First-principles data

The 121Sb Mössbauer spectrum of alpha-cesium antimony chloride (space group P-3m1) was studied in r2SCAN+rVV10, where its Sb isomer shift relative to InSb equals -9.48 mm/s, its eQV_zz(Sb) equals 2.38 mm/s, its Sb-site Vzz equals -5.43 ×10²¹ V/m² and its EFG asymmetry (Sb) equals 0.00.

The 121Sb Mössbauer spectrum of RhPd2Sb6 (space group P-31m) was studied in r2SCAN, where its Sb isomer shift relative to InSb equals -0.91 mm/s, its eQV_zz(Sb) equals -5.34 mm/s, its Sb-site Vzz equals 12.2 ×10²¹ V/m² and its EFG asymmetry (Sb) equals 0.45.

The 121Sb Mössbauer spectrum of CsPaSb2 (space group R-3m) was studied in r2SCAN+rVV10, where its Sb isomer shift relative to InSb equals 0.50 mm/s, its eQV_zz(Sb) equals -2.25 mm/s, its Sb-site Vzz equals 5.13 ×10²¹ V/m² and its EFG asymmetry (Sb) equals 0.00.

Within r2SCAN+rVV10, the 121Sb Mössbauer spectrum of AgCu2SbTe4 (space group I-42m) is found to have a Sb isomer shift relative to InSb of -1.86 mm/s, an eQV_zz(Sb) of -0.38 mm/s, a Sb-site Vzz of 0.86 ×10²¹ V/m² and an EFG asymmetry (Sb) of 0.00.

The 121Sb Mössbauer spectrum of Y5Sb2Te2 (space group Cmce) was studied in r2SCAN+rVV10, where its Sb isomer shift relative to InSb equals 1.69 mm/s, its eQV_zz(Sb) equals 1.81 mm/s, its Sb-site Vzz equals -4.12 ×10²¹ V/m² and its EFG asymmetry (Sb) equals 0.16.

The 121Sb Mössbauer spectrum of Ti2Ni2GaSb (space group I-42d) was studied in r2SCAN, where its Sb isomer shift relative to InSb equals 2.81 mm/s, its eQV_zz(Sb) equals -1.20 mm/s, its Sb-site Vzz equals 2.74 ×10²¹ V/m² and its EFG asymmetry (Sb) equals 0.00.

Within r2SCAN, the 121Sb Mössbauer spectrum of Gd2LuSbO7 (space group Imma) is found to have a Sb isomer shift relative to InSb of 8.22 mm/s, an eQV_zz(Sb) of -4.53 mm/s, a Sb-site Vzz of 10.3 ×10²¹ V/m² and an EFG asymmetry (Sb) of 0.39.

Within r2SCAN+rVV10, the 121Sb Mössbauer spectrum of AgAuSbTe3 (space group P21/m) is found to have a Sb isomer shift relative to InSb of -4.65 mm/s, an eQV_zz(Sb) of 3.14 mm/s, a Sb-site Vzz of -7.16 ×10²¹ V/m² and an EFG asymmetry (Sb) of 0.30.